In4GaAs4P in R3m; mBEEF; formation energy -0.31 eV per atom
monoclinic Cd2CoNpO6 in P21/c; r2SCAN+U; formation energy -1.97 eV per atom
monoclinic Na3CrTi2S6 in C2/m; r²SCAN; formation energy -1.47 eV per atom
RbOs2O6 in Fd-3m; vdW-DF3-opt2; formation energy -1.37 eV per atom